Within r2SCAN, PrCrGe3 (P6_3/mmc) is found to have a reflectance (λ = 450 nm) of 54 %, a reflectance (λ = 550 nm) of 56 %, a reflectance (λ = 633 nm) of 54 % and a reflectance (λ = 650 nm) of 54 %. gallium(III) telluride (Ga2Te3) (Imm2) was studied in HSE06 + SOC, where its S (undoped, τ ∝ 1/DOS, 600 K) equals -336 uV/K and its S (undoped, τ ∝ 1/DOS, 900 K) equals -180 uV/K. Within r²SCAN+U, RbMnW2O8 (C2/m) is found to have an absolute local spin moment on Mn including SOC of 3.31 μB. Within r2SCAN, Mg2C (Fm-3m) is found to have a single-crystal elastic constant C11 of 300 GPa, a single-crystal elastic constant C12 of -2.5 GPa and a single-crystal elastic constant C44 of 61.0 GPa. Cs2WBrF6 (C2/m) was studied in r²SCAN+U, where its absolute local spin moment on W including SOC equals 0.43 μB and its net μ_spin (SOC) equals 0.97 μB per formula unit. Within r²SCAN with HSE06 band edges, N on O's site in Ba3ZnON2 (P4/mmm) (in the growth that favours it most) is found to have a formation energy E_f of the defect with charge 0 for a Fermi level at the top of the valence band of 1.17 eV. Within r²SCAN+rVV10 with HSE06 band edges, a selenium antisite on the zinc site (SeZn) in ordered Hg0.25Zn0.75Se (Pmn2_1) (2a site at (0, 0.83, 0.49)) is found to have a (+/2+) double donor level above the valence band of 0.20 eV, a (+/2+) double donor level below the conduction band of 1.49 eV, a (0/+) donor level above the valence band of 0.43 eV, a (0/+) donor level below the conduction band of 1.26 eV, a (2−/0) transition level above the valence band of 1.34 eV and a (2−/0) transition level below the conduction band of 0.35 eV. Ba4Sn3VO12 (I4/mmm) was studied in r²SCAN+U, where its magnetic moment at the V site equals 0.82 μB.